{"formula": "Ge₂O₅Sn", "sg": "P3̄, no. 147", "xc": "r2SCAN+rVV10", "cell volume V [Å³]": 598.6, "number of formula units Z": 6}
{"formula": "PbHgSe2", "sg": "R-3m", "xc": "PBEsol", "cell volume (hexagonal axes, Z = 3) [Å³]": 305.1}
{"formula": "B₃N₄Sc", "sg": "P4̄m2, no. 115", "xc": "mBEEF", "unit-cell volume [Å³]": 60.43, "number of atoms in the cell": 8}
{"formula": "AuIr₂Si₂", "sg": "I4/mmm, no. 139", "xc": "PBEsol", "cell volume (Z = 2) [Å³]": 150.9}
{"formula": "Mn₃Si", "sg": "Fm3̄m, no. 225", "xc": "SCAN+rVV10", "unit cell volume [Å³]": 191.5, "number of formula units Z": 4, "volume per atom [Å³]": 11.97}
{"formula": "B₂CaS₄", "sg": "Cccm, no. 66", "xc": "PBEsol", "volume of the conventional unit cell [Å³]": 486.5, "number of formula units Z": 4, "volume per atom [Å³]": 17.37}
{"formula": "BrFRb", "sg": "I4/mmm, no. 139", "xc": "optB88-vdW", "unit cell volume (Z = 4) [Å³]": 317.6}
{"formula": "GeSc₂Se₂Te₂", "sg": "I4̄m2, no. 119", "xc": "LDA", "unit cell volume [Å³]": 343.4, "number of atoms in the cell": 14}
{"formula": "Cd₂MgTe₃", "sg": "Cc, no. 9", "xc": "HSEsol", "cell volume V [Å³]": 808.1, "number of formula units Z": 4, "volume per atom [Å³]": 33.67}
{"formula": "CaCuO₂", "sg": "Cmcm, no. 63", "xc": "PBEsol", "volume of the conventional unit cell (16 atoms) [Å³]": 197.0}
{"formula": "tetragonal O₂Zr", "xc": "SevenNet-0 (machine-learned potential)", "unit cell volume (Z = 2) [Å³]": 70.51}
{"formula": "Sr7Ca", "sg": "Fm-3m", "xc": "MACE-MPA-0 (machine-learned potential)", "unit-cell volume [Å³]": 1709, "number of atoms in the cell": 32, "volume per atom [Å³]": 53.41}
{"formula": "ReTcCl8", "sg": "P2", "xc": "r2SCAN+rVV10", "volume of the conventional unit cell (Z = 2) [Å³]": 478.6, "volume per atom [Å³]": 23.93}
{"formula": "NiSc₃", "sg": "Cmcm, no. 63", "xc": "PET-OMat-S (machine-learned potential)", "volume of the conventional unit cell (16 atoms) [Å³]": 329.4, "volume per atom [Å³]": 20.59}
{"formula": "TaNb3Ru12", "sg": "Im-3m", "xc": "HSE06", "unit cell volume [Å³]": 456.1, "number of formula units Z": 2}
{"formula": "La4Hf3ZrO14", "sg": "R-3m", "xc": "r²SCAN", "conventional cell volume (hexagonal axes, 66 atoms) [Å³]": 940.6, "volume per atom [Å³]": 14.25}
{"formula": "Sr2MnSi2O7", "sg": "P-421m", "xc": "HSE06", "unit cell volume [Å³]": 343.0, "number of atoms in the cell": 24}
{"formula": "PdSe", "sg": "P4₂/mmc, no. 131", "xc": "PBEsol", "unit-cell volume (Z = 2) [Å³]": 85.50}
{"formula": "Ge18Si5", "sg": "I-43m", "xc": "r²SCAN", "unit cell volume [Å³]": 1116, "number of atoms in the cell": 46}
{"formula": "N₂PU₂", "sg": "P3̄m1, no. 164", "xc": "PBEsol", "unit cell volume [Å³]": 77.58, "number of formula units Z": 1}
{"formula": "Si₂Zr", "sg": "P2₁/m, no. 11", "xc": "r2SCAN+SOC", "unit cell volume [Å³]": 100.5, "number of formula units Z": 2}
{"formula": "Sn₃Sr", "sg": "R3̄m, no. 166", "xc": "r2SCAN+rVV10", "unit cell volume (hexagonal axes, Z = 12) [Å³]": 1378}
{"formula": "Be₇Sb₁₆Sn₈Zn", "sg": "I4̄, no. 82", "xc": "r²SCAN", "volume of the conventional unit cell [Å³]": 1829, "number of atoms in the cell": 64, "volume per atom [Å³]": 28.58}
{"formula": "Mn5Co6Ge", "sg": "Immm", "xc": "r²SCAN", "unit cell volume (Z = 2) [Å³]": 275.5, "volume per atom [Å³]": 11.48}